DFT results

## Fe4 La1 Sn6 (#121)
DFT (r2SCAN) results
remark: metallic, and in good metals electrons carry most of the heat
bulk over shear modulus: 3.07
longitudinal sound speed: 3.76 km/s
transverse sound speed: 1.79 km/s
mean sound speed: 2.02 km/s
Debye temperature: 217 K
minimum lattice thermal conductivity: 0.53 W/(m K)

## Ag5 Mg3 Sn1 (#193)
DFT (r2SCAN) results
interband ε2 (3 eV): 6.8
interband ε2 (5 eV): 2.4

## hafnon (HfSiO₄), phosphorus-vacancy pair (P_Si–v_O)
DFT (r2SCAN) results
binding energy (positive if they attract) (P_Si(+1) + v_O(+2) → P_Si–v_O(+3)): -0.89 eV
binding energy (positive if they attract) (P_Si(+1) + v_O(0) → P_Si–v_O(+1)): 1.15 eV
binding energy (positive if they attract) (P_Si(-1) + v_O(0) → P_Si–v_O(-1)): 1.11 eV
binding energy (positive if they attract) (P_Si(-1) + v_O(-2) → P_Si–v_O(-3)): 2.17 eV

## Ga in place of Ge or Si at the interface of Si0.5Ge0.5 on Si(110), 1.19×10¹⁴ per cm²
hybrid DFT (HSE06) results
remark: the alloy is an ordered stand-in
segregation energy (from the interior of Si): -0.29 eV
segregation energy (from the interior of Si0.5Ge0.5): 0.04 eV
partition energy (inside Si0.5Ge0.5 less inside Si): -0.33 eV

## Cs2 Mn3 Te4 (#72), (011)-oriented surface, outermost layer Mn, subsurface Te
r2SCAN+rVV10 results
surface energy: 0.5 J/m2

## monolayer BiTeBr stacked on monolayer In2Se3-tet
HSE06 with r2SCAN's spin-orbit shift results
calculated lower sheet's gap: 1.50 eV

## TbPd2Sn (Fm-3m)
DFT (r2SCAN) results
states at the Fermi level: 0.48 per eV per atom

## Br3 Cu1 K1 Na1 (#11)
r2SCAN+rVV10 results
mean Bader basin volume (K): 20.9 Å³
mean Bader basin volume (Na): 9.3 Å³
mean Bader basin volume (Cu): 14.4 Å³
mean Bader basin volume (Br): 38.7 Å³

## orthorhombic YInO₃
hybrid DFT (HSE06) results
electronic permittivity: 4.02
refractive index: 2.01
birefringence: 0.040
reflectance below the gap: 0.112
electronic polarisability: 7.74 Å³ per formula unit

## MgCoGa (Imma), (031) surface
DFT (r2SCAN) results
work function: 4.0 eV

## Ag1 In1 Mg2 Se4 (#8), magnesium-on-indium antisite
DD-RSH-CAM results
remark: further charges may be stable
transition level above valence band (0/-1): 0.66 eV
transition level below conduction band (0/-1): 1.13 eV

## antiperovskite La3InN (Pm-3m)
DFT (r2SCAN) results
density: 6.67 g/cm³
energy above competing phases: -76 meV/atom
cohesive energy: 4.83 eV/atom
states at Fermi level: 0.44 per eV per atom
lab value: density 6.821 g/cm³ (cubic, calculated from X-ray lattice parameter)

## VMoF8 (P21)
r2SCAN+U+rVV10 results
remark: the magnetic order is undecided
largest atomic moment: 1.52 μB
magnetisation: 0.25 T
lead of parallel spins over the best other order: 0.0 meV per magnetic atom

## C14 ZrFe2 (P63/mmc)
DFT (r2SCAN) results
calculated band gap: 0.0 eV

## C3 N6 Sm2 (#12), electrons as charge carriers
r2SCAN+SOC results
Seebeck coefficient at 600 K (doping 1e+18 per cm³): -660 μV/K
Seebeck coefficient at 600 K (doping 1e+19 per cm³): -461 μV/K
Seebeck coefficient at 600 K (doping 1e+20 per cm³): -264 μV/K
Seebeck coefficient at 600 K (doping 1e+21 per cm³): -75 μV/K

## SiB3 (Imma), As on Si's site, site 8i at 0.23 0.25 0.56, in the growth that favours it most
r2SCAN with HSE06 band edges results
formation energy with Fermi level at valence band top (charge +1): -0.35 eV
formation energy with Fermi level at valence band top (charge 0): 1.57 eV

## Ag1 Pt1 Sr3 (#14)
DFT (r2SCAN) results
states at Fermi level with spin-orbit coupling: 0.53 per eV per atom

## B4 Fe2 Mo1 (#71)
DFT (r2SCAN) results
rms displacement along one axis at 0 K (Mo): 0.029 Å
rms displacement along one axis at 0 K (Fe): 0.037 Å
rms displacement along one axis at 0 K (B): 0.053 Å

## CuAlTe2 (Pm)
hybrid DFT (HSE06) results
calculated band gap: 1.5 eV
lab value: CuAlTe2 (I-42d): band gap 2.06 eV

## Ga1 In1 S2 Se2 Zn1 (#5)
DFT (r2SCAN) results
largest longitudinal e: 0.24 C/m²
largest longitudinal d: 3.6 pC/N
largest shear d: 7.3 pC/N
size of hydrostatic d: 0.4 pC/N
largest longitudinal g: 44.0 mV m/N
largest thickness coupling k2: 0.8 %

## RbGe2N2I3 (Pmmn)
DFT (PBEsol) results
remark: without LO-TO splitting
highest zone-center phonon: 676 cm-1

## H6 K1 Ni1 Rb1 (#156)
r2SCAN+SOC results
r2SCAN gap with the coupling: 3.61 eV

## Cr1 P4 Ta1 (#8)
DFT (r2SCAN) results
states at Fermi level with spin-orbit coupling: 0.25 per eV per atom
cohesive energy with spin-orbit coupling: 4.57 eV/atom

## Br8 Nb1 Rb1 Tl2 (#10)
r2SCAN+rVV10 results
energy above hull: 68 meV/atom
cohesive energy: 3.13 eV/atom
density: 4.89 g/cm³
formation energy with spin-orbit coupling: -1.086 eV/atom